## AuIn in P1̄
r2SCAN results
formation energy: -0.24 eV/atom
measured: AuIn (phase not stated): formation enthalpy -0.234 eV/atom (298.15 K)

## cubic TbHg (111) on a tetragonal barium tritelluride (100) substrate
r²SCAN+rVV10 results
shortest interatomic distance across the interface: 2.92 angstrom
interface dipole potential step ΔV: -1.52 eV

## HfCo₃Al₂ in P3̄m1
r2SCAN results
ωp: 3.06 eV
rms electron group velocity at EF: 4.20 ×10⁵ m/s
ρ0λ product: 23.7 ×10⁻¹⁶ Ω m²
minimum plasma energy ħω_p: 2.85 eV
highest plasma frequency ωp in any direction: 3.16 eV
resistivity–mean free path product along the best axis: 22.7 ×10⁻¹⁶ Ω m²

## glassy zirconium-calcium-hafnium-copper (41 at.% Zr, 27 at.% Ca, 23 at.% Hf and 9 at.% Cu)
r2SCAN results
remark: a learned potential made the glass; the alloy has partly unmixed
mass density (ρ): 5.99 g cm⁻³